Computed values

Calculations on Al4Hf2Y (I4/mmm, tetragonal) with LDA yield a near-Fermi-level density of states (DOS, window half-width ≈ 0.2 eV) of 0.826 states/eV per atom.

With HSE06, we obtain for ZnAuPt2Ba4 (P-6m2, hexagonal) (under biaxial strain of +2.4% in the (11-20) plane, other dimensions fixed) a near-Fermi-level density of states (DOS, window half-width ≈ 0.2 eV) of 0.539 states/eV per atom.

With r2SCAN, we obtain for NiAlGe (F-43m) (+0.8% uniaxial strain along [110]) a near-Fermi-level density of states (DOS, window half-width ≈ 0.2 eV) of 0.331 states/eV per atom, a mean Fermi velocity ⟨v_F⟩ of 9.143 10⁵ m/s, an E_strain of 0.547 meV atom⁻¹ and a uniaxial tensile stress (negative in compression) of 1.386 GPa.

Calculations on ZrTiNb2Si2 (P4mm) with vdW-DF-cx yield a near-Fermi-level density of states (DOS, window half-width ≈ 0.2 eV) of 0.501 states/eV per atom.

Calculations on Co2Rh3Pt2 (C2/m) with PBEsol yield a near-Fermi-level density of states (DOS, window half-width ≈ 0.2 eV) of 1.304 states/eV per atom, an electron spin polarization in an energy window around E_F of -8.80 % and a largest atomic spin magnetic moment of 1.857 μ_B.

With AM05, we obtain for fluorite-type Al2Au (shear strain of +4.5% between the [001] and [110] directions) a near-Fermi-level density of states (DOS, window half-width ≈ 0.2 eV) of 0.302 states/eV per atom and a mean Fermi velocity ⟨v_F⟩ of 10.62 10⁵ m/s.

With PBEsol, we obtain for AlNiP (P-6m2) a near-Fermi-level density of states (DOS, window half-width ≈ 0.2 eV) of 0.369 states/eV per atom and a mean Fermi velocity ⟨v_F⟩ of 7.863 10⁵ m/s.

Calculations on FeAg8 (I4/mmm) with PBEsol+SOC yield a near-Fermi-level density of states (DOS, window half-width ≈ 0.2 eV) of 0.729 states/eV per atom, a largest atomic spin magnetic moment of 3.018 μ_B and a maximum absolute site-resolved orbital moment m_orb of 0.146 μ_B.

With OFR2, we obtain for BiCu2Ba2SbF2 (P4mm, tetragonal) a near-Fermi-level density of states (DOS, window half-width ≈ 0.2 eV) of 0.370 states/eV per atom.

Calculations on CuAu2Mg3 (Cmmm, orthorhombic) with AM05 yield a near-Fermi-level density of states (DOS, window half-width ≈ 0.2 eV) of 0.271 states/eV per atom.

Calculations on Sn2Au2LaBa (P-3m1, trigonal) ([0001] axis strained uniaxially by +0.5%) with HSE06 yield a near-Fermi-level density of states (DOS, window half-width ≈ 0.2 eV) of 0.521 states/eV per atom.

With PBEsol, we obtain for Ga5N3P2 (R-3m, rhombohedral) a near-Fermi-level density of states (DOS, window half-width ≈ 0.2 eV) of 0.223 states/eV per atom, a Voigt–Reuss–Hill shear modulus of 53.42 GPa, a Hill-averaged Young's modulus of 142.6 GPa, a second-order elastic constant C11 of 198.1 GPa, a second-order elastic constant C12 of 138.2 GPa and a second-order elastic constant C13 of 83.46 GPa.

Calculations on InRhPtMg (F-43m, cubic) with r2SCAN yield a near-Fermi-level density of states (DOS, window half-width ≈ 0.2 eV) of 0.518 states/eV per atom, a mean Fermi velocity ⟨v_F⟩ of 4.858 10⁵ m/s, a free-carrier plasma energy averaged over all directions of 5.404 eV and a direction-averaged ρλ of 11.21 10⁻¹⁶ Ω m².

Calculations on Ni4CoFe5 (Cmmm, orthorhombic) with r2SCAN yield a near-Fermi-level density of states (DOS, window half-width ≈ 0.2 eV) of 0.703 states/eV per atom, an electron spin polarization in an energy window around E_F of -62.02 % and a largest atomic spin magnetic moment of 2.854 μ_B.

Calculations on Ga6ZnAg (P4/mmm, tetragonal) with vdW-DF3-opt1 yield a near-Fermi-level density of states (DOS, window half-width ≈ 0.2 eV) of 0.346 states/eV per atom.

With MS-B86bl, we obtain for Ag4Co3Sr2 (Fmmm, orthorhombic) (remark: not the ground state) a near-Fermi-level density of states (DOS, window half-width ≈ 0.2 eV) of 0.442 states/eV per atom, an electron spin polarization in an energy window around E_F of -25.95 % and a largest atomic spin magnetic moment of 1.690 μ_B.

With PBEsol, we obtain for the (10-10) surface plane of ZnCuBa2 (P6_3/mmc, hexagonal) (film thickness 7.7 Å) (remark: doubtful: the k-mesh, or the interpolation on it, may be too coarse) a near-Fermi-level density of states (DOS, window half-width ≈ 0.2 eV) of 0.956 states/eV per atom.

Calculations on Al2Ag2MgBa (P-3m1, trigonal) with PBEsol yield a near-Fermi-level density of states (DOS, window half-width ≈ 0.2 eV) of 0.500 states/eV per atom.

Calculations on WZr2N3 (Immm, orthorhombic) with revTPSS yield a near-Fermi-level density of states (DOS, window half-width ≈ 0.2 eV) of 0.384 states/eV per atom.

With HISS, we obtain for NiV (P4/mmm, tetragonal) a near-Fermi-level density of states (DOS, window half-width ≈ 0.2 eV) of 0.540 states/eV per atom, a mean Fermi velocity ⟨v_F⟩ of 5.758 10⁵ m/s, a Voigt–Reuss–Hill shear modulus of 92.70 GPa, a Hill-averaged Young's modulus of 246.3 GPa, a second-order elastic constant C11 of 458.8 GPa and a second-order elastic constant C12 of 106.9 GPa.

With r2SCAN+D3(BJ), we obtain for ordered AgZn0.5Cd0.5 (I-4m2, tetragonal) a near-Fermi-level density of states (DOS, window half-width ≈ 0.2 eV) of 0.235 states/eV per atom and a mean Fermi velocity ⟨v_F⟩ of 13.09 10⁵ m/s.

With PBEsol+SOC, we obtain for CoRh2ScB (P4/mmm, tetragonal) a near-Fermi-level density of states (DOS, window half-width ≈ 0.2 eV) of 0.432 states/eV per atom, a largest atomic spin magnetic moment of 0.819 μ_B and a maximum absolute site-resolved orbital moment m_orb of 0.084 μ_B.

With optB88-vdW, we obtain for Ru2W3Ta2 (R-3m, rhombohedral) a near-Fermi-level density of states (DOS, window half-width ≈ 0.2 eV) of 0.850 states/eV per atom.

Calculations on anti-CdI2-type Ti2O ([1-100] axis strained uniaxially by -1%) with MS0 yield a near-Fermi-level density of states (DOS, window half-width ≈ 0.2 eV) of 0.324 states/eV per atom, a mean Fermi velocity ⟨v_F⟩ of 4.361 10⁵ m/s, an E_strain of 1.229 meV atom⁻¹ and a uniaxial tensile stress (negative in compression) of -3.467 GPa.